Computed values

InVO4 [Cmcm]; AM05; volume of the unit cell (Z = 4) 329.3 Å³
SrCd2As2 [P-3m1]; PBEsol; cell volume (5 atoms) 125.4 Å³
Sb4Se3TeS2 [Pm]; PBE+D3(BJ); cell volume V (10 atoms) 263.5 Å³
tetragonal SrMnSi [P4/nmm, No. 129]; r²SCAN; cell volume 148.1 Å³; number of atoms in the cell 6